Simulation summary

r²SCAN+rVV10 gives Cs₂SbHCl₆ (Cm, no. 8) an absolute value of the nuclear quadrupole coupling constant of antimony of 131 MHz, a maximum antimony nuclear quadrupole resonance (NQR) frequency of 37.1 MHz, an electric field gradient (EFG) V_zz at hydrogen nuclei of 0.68 ×10²¹ V/m², an EFG asymmetry (H) of 0.00, an absolute value of the nuclear quadrupole coupling constant of hydrogen of 0.047 MHz and a maximum hydrogen nuclear quadrupole resonance (NQR) frequency of 0.035 MHz.